Simulation summary

| Compound | Space group | Method | Result |
|---|---|---|---|
| LaGaOSe2 | Pca21 | DFT-r2SCAN | refractive index for polarisation parallel to the a-axis 2.462; index of refraction for b-polarized light 2.551; refractive index for polarisation parallel to the c-axis 2.517 |
| MgGa2Te2Se2 | C2 | r2SCAN and r2SCAN+rVV10 | refractive index for light polarized at θ = 14° from z and φ = 0° from x 2.585; index of refraction for b-polarized light 2.632; refractive index for light polarized at θ = 76° from z and φ = 180° from x 2.643 |
| C₅H₄MgN₂O₅ | P2₁, no. 4 | DFT-r2SCAN | index of refraction for b-polarized light 1.500; refractive index for light polarized at θ = 17° from z and φ = 0° from x 1.663; refractive index for light polarized at θ = 73° from z and φ = 180° from x 1.760 |
| Sr(OH)₂·H₂O | Pmc2₁, no. 26 | r2SCAN and r2SCAN+rVV10 | refractive index for polarisation parallel to the a-axis 1.638; index of refraction for b-polarized light 1.615; refractive index for polarisation parallel to the c-axis 1.591 |
| BaGa2SiSe6 | P1 | r2SCAN and r2SCAN+rVV10 | refractive index for light polarized at θ = 52° from z and φ = −163° from x 2.463; refractive index for light polarized at θ = 61° from z and φ = −47° from x 2.468; refractive index for light polarized at θ = 51° from z and φ = 69° from x 2.554 |
| rhombohedral silver tantalate | R3c, no. 161 | DFT-r2SCAN | refractive index for light polarized perpendicular to the c axis 2.434; refractive index for polarisation parallel to the c-axis 2.424 |